- MoCo3 [I4/mmm]: PBEsol+DMFT electronic heat capacity coefficient γ 25.700 mJ/(mol K²)